| compound | symmetry | method | B0 [GPa] |
|---|---|---|---|
| ordered Cu3Ga0.25Al0.75 | P4/mmm, #123 | DFT-r2SCAN | 151 |
| B2NbW | Pmc21, #26 | DFT-r2SCAN | 314 |
| GaPt6Zn | P4/mmm, #123 | DFT-r2SCAN | 238 |
| Sr11In3Ga4 | Fm-3m | DFT-PBEsol | 27 |